First-principles data

Within HSE, Ti8O13 [P-1, #2] is found to have a largest site-resolved magnetic moment of 0.66 μB, a μ_0M_s of 0.00 T and a lowest energy among non-FM spin configurations, referenced to FM of -20 meV per magnetic atom.